{"formula": "PdPt2Cu9", "sg": "P4/mmm", "xc": "r2SCAN", "DOS(EF) [per eV per atom]": 0.38}
{"formula": "Ti5N2 (100) surface", "sg": "C2/c", "case": "terminated by half a plane of Ti over Ti and N", "xc": "r2SCAN", "surface energy per unit area [J/m2]": 2.4}
{"formula": "Ca3Ga2N4", "sg": "C2/c", "case": "Ga on the N site (Ga(N)), site 8f at 0.12 0.33 0.02, in the growth that favours it most", "xc": "r2SCAN with HSE06 band edges", "remark": "further charges may be stable", "defect formation energy at the valence band maximum (q = -2) [eV]": 8.84}
{"formula": "K2GeCl4F2", "sg": "C2/m", "xc": "r2SCAN", "n(Cl 3p) per atom summed over filled states": 5.5, "band center ε_3p − E_VBM of occupied Cl states [eV]": -1.42, "n(F 2p) per atom summed over filled states": 5.6, "band center ε_2p − E_VBM of occupied F states [eV]": -3.29}
{"formula": "ScVCo2Sb2", "sg": "Pmn21", "case": "at 600 K", "xc": "r2SCAN", "median mean free path of heat-carrying phonons [nm]": 30, "median vg of heat-carrying phonons [km s⁻¹]": 2.9, "τ_median of heat-conducting phonons [ps]": 8.7}
{"formula": "TaGaSeCl4", "sg": "C2", "case": "-3% uniaxial strain along [100]", "xc": "rVV10", "total energy per atom referenced to zero strain [meV/atom]": 1.561, "σ (uniaxial, tension positive) [GPa]": -0.591}
{"formula": "Fe2BP3O12", "sg": "P63/m", "xc": "r2SCAN+U", "net spin moment [μB per atom]": 0.0}
{"formula": "NiPdIn4", "sg": "I4/mcm", "xc": "r2SCAN", "n(In 5p) per atom summed over filled states": 2.0, "centroid of the occupied In 5p PDOS (EF = 0) [eV]": -3.67}
{"formula": "LaAs2P", "sg": "Pm", "xc": "r2SCAN", "rigidity modulus [GPa]": 41.4, "modulus of elasticity [GPa]": 103, "Poisson's ratio (μ)": 0.24, "ρ [g/cc]": 5.57, "bulk modulus B [GPa]": 65.3, "AU": 0.29}
{"formula": "C5H4IN2O2Rh", "sg": "P21/c", "xc": "r2SCAN+rVV10", "n(Rh 4d) per atom summed over filled states": 8.0, "band center ε_4d − E_VBM of occupied Rh states [eV]": -2.88, "n(C 2p) per atom summed over filled states": 2.5, "band center ε_2p − E_VBM of occupied C states [eV]": -6.31, "n(O 2p) per atom summed over filled states": 4.4, "band center ε_2p − E_VBM of occupied O states [eV]": -7.32}
{"formula": "Sr4CaPd2", "sg": "Ima2", "xc": "r2SCAN", "nearest-neighbour Sr–Pd distance [angstrom]": 2.98, "nearest-neighbour Ca–Pd distance [angstrom]": 3.03}
{"formula": "amorphous Y0.35Si0.3B0.2Al0.15O1.65", "xc": "r2SCAN+rVV10", "remark": "a learned potential made the glass", "harmonic phonon specific heat at 500 K [kJ/(kg K)]": 0.748, "harmonic phonon specific heat at 600 K [kJ/(kg K)]": 0.790}
{"formula": "HgAlIO6", "sg": "P-31c", "xc": "HSE06", "calculated direct band gap [eV]": 2.65, "calculated SOC-corrected band gap [eV]": 2.52, "calculated SOC-corrected minimum direct gap [eV]": 2.59}
{"formula": "Rb2HPO4·2H2O", "sg": "P21/c", "xc": "r2SCAN shifted to the HSE06 gap", "refractive index at 589 nm at 14° to the c axis": 1.51, "index of refraction along b at a wavelength of 589 nm": 1.52, "RI at 589 nm (vibration direction 43° from a)": 1.53}
{"formula": "MoGe2P6", "sg": "P-1", "xc": "HSE06", "calculated direct band gap [eV]": 0.87}
{"formula": "La8RuAg2C", "sg": "P-1", "xc": "r2SCAN", "n(Ag 4d) per atom summed over filled states": 9.7, "centroid of the occupied Ag 4d PDOS (EF = 0) [eV]": -4.94, "n(C 2p) per atom summed over filled states": 3.1, "centroid of the occupied C 2p PDOS (EF = 0) [eV]": -1.81}
{"formula": "Cd3B2O6", "sg": "P-1", "case": "neutral O vacancy (V(O)) (site 2 of 6), 44-atom cell", "xc": "HSE06", "calculated largest gap near EF [eV]": 2.665, "calculated energy separation between the highest filled and lowest empty states [eV]": 2.665}
{"formula": "YRh6Ge3Si", "sg": "P-6m2", "xc": "r2SCAN", "n(Y 4d) per atom summed over filled states": 2.0, "centroid of the occupied Y 4d PDOS (EF = 0) [eV]": -2.95, "n(Rh 4d) per atom summed over filled states": 8.4, "centroid of the occupied Rh 4d PDOS (EF = 0) [eV]": -2.81, "n(Ge 4s) per atom summed over filled states": 1.3, "centroid of the occupied Ge 4s PDOS (EF = 0) [eV]": -9.45}
{"formula": "Cr2Rh2N", "sg": "R-3m", "xc": "r2SCAN + SOC", "Rh orbital moment for magnetization along the a axis [μB]": 0.012}
{"formula": "CrTaSe4", "sg": "P2/m", "xc": "r2SCAN+rVV10", "monolayer work function [eV]": 5.49, "monolayer thickness excluding van der Waals radii [angstrom]": 3.12, "relaxation strain of the exfoliated layer [%]": 0.0, "interlayer spacing in the crystal [angstrom]": 6.30, "shortest interlayer contact distance d_min [angstrom]": 3.76}
{"formula": "PbBiIO6", "sg": "P312", "xc": "r2SCAN", "formation energy relative to the convex hull [meV/atom]": 74, "E_coh [eV atom⁻¹]": 3.37, "ρ [g/cc]": 7.31, "E_form (SOC) [eV atom⁻¹]": -0.666}
{"formula": "ordered Y3Ru2Zn0.5Cd0.5", "sg": "P4/mmm", "case": "-2.25% uniaxial strain along [001], other dimensions held", "xc": "optPBE-vdW", "calculated bandgap [eV]": 0.0}
{"formula": "NiNbP2", "sg": "P63/mmc", "case": "on the lattice of NiMoP2", "xc": "r2SCAN+rVV10", "average DOS within approximately ±0.2 eV of the Fermi level [states/eV per atom]": 0.370}
{"formula": "Lu5Cu3O12 (110) surface", "sg": "I213", "xc": "r2SCAN+U", "remark": "may be polar", "surface energy per unit area [J/m2]": 1.0}
{"formula": "Ag2SiSe3", "sg": "P21/c", "case": "holes", "xc": "r2SCAN + SOC", "remark": "The undoped crystal's own electrons and holes change the coefficient by 10 μV/K or more up to 10¹⁸ per cm³ at 900 K, and the second set's often at heavier doping and lower temperature too. Those values hang on the gap, and on giving electrons and holes the same relaxation time. r2SCAN usually makes a gap too narrow. HSE06 gives these bands a gap of 1.68 eV", "maximum S²σ/τ at 300 K [×10¹⁰ W/(m K² s)]": 9.8, "maximum S²σ/τ at 600 K [×10¹⁰ W/(m K² s)]": 16, "maximum S²σ/τ at 900 K [×10¹⁰ W/(m K² s)]": 17}
{"formula": "Pd6Ga", "sg": "R-3", "xc": "MACE-MPA-0 (machine-learned potential)", "V/N [Å³/atom]": 16}
{"formula": "diindium sulfide", "sg": "P-3m1", "xc": "r2SCAN", "line resistivity at 8 nm linewidth and 300 K (square cross-section, r2SCAN) [uOhm cm]": 61.7}
{"formula": "Pt5InGe", "sg": "P4/mmm", "xc": "r2SCAN", "lattice parameter along the a axis [angstrom]": 3.991, "c [angstrom]": 7.183, "ρ [g/cc]": 16.88, "average nearest-neighbor distance [angstrom]": 2.604}
{"formula": "o-phosphoric anhydride (110) surface", "case": "terminated by O over O and P, from the bulk band edges", "xc": "HSE06", "surface ionization energy [eV]": 11.8}
{"formula": "H2BOF3", "sg": "P21/c", "xc": "r2SCAN+rVV10 shifted to the HSE06 gap", "refractive index at 589 nm at 14° to the c axis": 1.35, "index of refraction along b at a wavelength of 589 nm": 1.37, "RI at 589 nm (vibration direction 41° from a)": 1.38}
{"formula": "Rh4PdAl5", "sg": "P4/mmm", "xc": "r2SCAN", "reflectance at 450 nm [%]": 38, "reflectance at 550 nm [%]": 47, "reflectance at 633 nm [%]": 53, "reflectance at 650 nm [%]": 54}
{"formula": "LiTaSe2", "sg": "R3m", "xc": "HSE06", "calculated bandgap [eV]": 1.1}